Simulation summary

| crystal | symmetry | method | remark | result |
|---|---|---|---|---|
| Zr5Sn3Sb | Cmcm | r²SCAN | - | unit cell volume (36 atoms) 799.9 Å³ |
| zinc-blende SnGe | - | r²SCAN | - | conventional cell volume 230.2 Å³; number of formula units Z 4 |
| SnPtSe4 | Imma | r²SCAN | - | conventional cell volume (Z = 4) 613.6 Å³ |
| Ti2MoS2Se4 | P3m1 | rev-vdW-DF2 | - | unit-cell volume (9 atoms) 180.4 Å³ |
| BaGaF5 | C2/c | r²SCAN | - | unit cell volume (Z = 4) 487.2 Å³ |
| GeSiCSn | Pmm2 | GGA-PBE | - | conventional cell volume 74.86 Å³; number of atoms in the cell 4 |
| TlGaF6 | Pmmm | optB86b-vdW | - | unit cell volume 96.32 Å³; number of atoms in the cell 8; volume per atom 12.04 Å³ |
| FePt4Pd3 | I4/mmm | MACE-MPA-0 (machine-learned potential) | - | conventional cell volume 242.3 Å³; number of atoms in the cell 16 |
| Ba2CaAg2CuF14 | C2/c | r²SCAN+U | - | volume of the unit cell (Z = 4) 1138 Å³ |
| Na2ZnSnGe4 | Cc | r²SCAN | - | unit-cell volume (32 atoms) 712.0 Å³; volume per atom 22.25 Å³ |
| GdPtSi | Pnma | r²SCAN | - | cell volume V (Z = 4) 228.1 Å³ |
| Gd3Rh2Ga2 | Pbcm | PBE+U | - | volume of the conventional unit cell 611.0 Å³; number of atoms in the cell 28 |
| Ga3AlN3P | Cm | PET-MAD-S 1.6 (machine-learned potential) | - | cell volume 210.2 Å³; number of atoms in the cell 16 |
| WReSe4 | Cm | PBE+D3(BJ) | - | unit cell volume 236.4 Å³; number of formula units Z 2 |
| BGe2As | I-42d | GGA-PBEsol | - | cell volume V (16 atoms) 285.0 Å³ |
| ordered LaZnSi0.25Ge0.75 | C2 | GGA-PBEsol | - | conventional cell volume 530.6 Å³; number of atoms in the cell 24 |
| TaNbMo2 | C2/m | optB88-vdW | - | volume of the unit cell 135.5 Å³; number of formula units Z 2 |
| ordered SrAg2Te0.5S1.5 | Amm2 | PET-MAD-S 1.6+D3(BJ) (machine-learned potential) | - | unit cell volume 453.9 Å³; number of atoms in the cell 20; volume per atom 22.70 Å³ |
| CsKTe | F-43m | GGA-PBEsol | - | volume of the unit cell (12 atoms) 609.1 Å³ |
| ordered Ta0.5Nb0.5W0.5Mo0.5 | F-43m | GGA-PBEsol | - | unit-cell volume (16 atoms) 262.5 Å³ |
| Zr4Au4Al3Ga | P-43m | HSE | - | unit cell volume 247.0 Å³; number of atoms in the cell 12 |
| AuPO4 | I-4 | DFT-LDA | - | unit-cell volume 143.7 Å³; number of formula units Z 2 |
| Ag2ZnGaF7 | Imma | r²SCAN | - | unit cell volume 579.0 Å³; number of formula units Z 4; volume per atom 13.16 Å³ |
| XeF4 | I4/m | HSE06+D3 | - | unit cell volume (Z = 2) 170.7 Å³ |
| Pb3Te2Se | Imm2 | r²SCAN | - | unit-cell volume (12 atoms) 401.6 Å³ |
| TaMo2Ga | P4/mmm | HSE | - | volume of the conventional unit cell (Z = 1) 63.61 Å³; volume per atom 15.90 Å³ |
| MnSbSe2Br | Pnma | PET-OMat-S (machine-learned potential) | not the ground state | cell volume V 530.3 Å³; number of formula units Z 4; volume per atom 26.52 Å³ |
| SnSi2 | I-4m2 | GFN1-xTB (tight binding) | - | unit cell volume 301.7 Å³; number of atoms in the cell 12 |
| type-I clathrate Ba4Si23 | - | r²SCAN | - | cell volume V 1110 Å³; number of formula units Z 2 |
| ordered Zr0.5Ti0.5O2 | P-4m2 | GGA-PBE | - | unit cell volume 65.13 Å³; number of atoms in the cell 6 |
| Rh3Sn | Pm-3m | r²SCAN | - | unit-cell volume 60.39 Å³; number of atoms in the cell 4 |
| HfSiO4 | F-43m | GGA-PBE | - | volume of the unit cell 564.3 Å³; number of formula units Z 4 |